Calculated properties

Ba₂OS (Cmc2₁, No. 36) / HSE06 / calculated bandgap: 3.28 eV
Na2H2Te (C2/c) / evGW0@r²SCAN / calculated bandgap: 4.88 eV
Sr₂YAu₄Ga₃ (P4̄m2, No. 115) / r2SCAN / Fermi-level DOS including spin-orbit effects: 0.45 per eV per atom
CoNiZn₂ (I4/mmm, No. 139) / r2SCAN / lightness (L*): 81 / colour parameter a*: -1 / CIELAB b*: 14 / C*ab: 14
hexagonal Co(0001) grown on GaSb(110) / r²SCAN+rVV10 (remark: this method failed a lab check: work of separation) / work of separation per unit area: 1.96 J m-2
Li₂PdSb (111) surface (F4̄3m, No. 216) / r2SCAN (remark: on the second side of (111), with the saddle 0.28 eV below the gas) / activation barrier Ea for dissociative adsorption of H₂O(g) calculated with the r2SCAN functional: 0.00 eV
MoGa2 (P6222), +0.75% biaxial strain in the (0001) plane / PBEsol / cell volume per atom: 17.6 Å^3/atom
La₂Pd₃ZnGe₄ (P4̄m2, No. 115) / r2SCAN / single-crystal elastic constant C11: 167 GPa / single-crystal elastic constant C12: 62.0 GPa / single-crystal elastic constant C13: 93.3 GPa / single-crystal elastic constant C33: 149 GPa / single-crystal elastic constant C44: 50.1 GPa / single-crystal elastic constant C66: 32.6 GPa
WNi4Cu (C2/m) / r2SCAN / net spin magnetic moment including spin–orbit interaction: 0.59 μB per formula unit
fergusonite lutetium niobate (C2/c, No. 15), Oᵢ center / r²SCAN with HSE06 band edges / spectral width of the emission at T = 300 K (e⁻ capture, initial q = -1): 0.65 eV
SrAl2Sn2 (I4/mmm) / r2SCAN / absorption cross section per unit volume of a small sphere in water from 400 to 700 nm: 9.7 μm²/μm³ / absorption cross section per unit volume of a small sphere in water from 700 to 1350 nm: 4.4 μm²/μm³
InP₁₋ₓSbₓ (x = 0.511) (F4̄3m, No. 216), random substitutional alloy / HSE06 / calculated band gap in the presence of spin-orbit coupling: 0.44 eV / calculated bandgap bowing coefficient b: 1.22 eV
BaIrAl₄Si₂ (P4/mmm, No. 123), gap: HSE06 / an index that was given by hand (remark: with an index that was given by hand) / reticle-induced offset in best focus between two pitches: 6.3 nm / absorber thickness for OD = 3 at λ = 193 nm: 50 nm / image contrast of the mask's dense lines: 95.3 % / 193 nm refractive index (RI) of the film: 1.90 / extinction coefficient k of the film at 193 nm: 2.14
Ti2Au2Cu2InAl (P-4m2) / HSE06 / calculated bandgap: 0.00 eV
YTaIr₂Sb₂ (Pmn2₁, No. 31) / r2SCAN / Bader partial charge averaged over Y sites: 1.69 e / Bader partial charge averaged over Ta sites: 1.57 e / Bader partial charge averaged over Ir sites: -1.60 e / Bader partial charge averaged over Sb sites: -0.03 e
TlMnVCl₆ (C2, No. 5) / r²SCAN+SOC / orbital moment μL of V for b-axis magnetisation: -0.036 μ_B
WN2 (Fd-3m), holes / r²SCAN+SOC (remark: The undoped crystal's own electrons and holes change the coefficient by 10 μV/K or more up to 10¹⁸ per cm³ at 900 K, and the second set's often at heavier doping and lower temperature too. Those values hang on the gap, and on giving electrons and holes the same relaxation time. r2SCAN usually makes a gap too narrow. HSE06 gives these bands a gap of 1.36 eV) / Seebeck coefficient (1e+18 cm⁻³ doping, 600 K): 691 uV/K / Seebeck coefficient (1e+19 cm⁻³ doping, 600 K): 493 uV/K / Seebeck coefficient (1e+20 cm⁻³ doping, 600 K): 295 uV/K / Seebeck coefficient (1e+21 cm⁻³ doping, 600 K): 103 uV/K
Y₂Mn₂C₃ (C2/m, No. 12) / r2SCAN / mean Mn spin magnetic moment including the spin polarization it induces: 1.48 μ_B
Mo₆IrAl (P4/mmm, No. 123) / LDA / cell volume per atom: 14.7 Å^3/atom
GaSn₄Te₅ (Immm, No. 71) / r²SCAN+rVV10 / ⟨ε2^inter⟩ (800–2500 nm): 18
RbNaPuBr₆ (P3̄1c, No. 163) / r²SCAN+U / site-projected magnetic moment of Pu: 4.02 μ_B / site-projected magnetic moment of Br: -0.04 μ_B
In₃GaP₃As (R3m, No. 160) / GFN1-xTB (tight binding) / cell volume per atom: 25.6 Å^3/atom
Ti₄TaV₃Mn₂ (Amm2, No. 38), +3% axial strain along [100] at fixed cross-section / PBEsol / lowest q = 0 optical phonon frequency ν_opt (minus sign if imaginary): 63.32 cm^-1
Ba₄SiI₃ (P2/c, No. 13) / r²SCAN+rVV10 / Fermi-level DOS including spin-orbit effects: 0.35 per eV per atom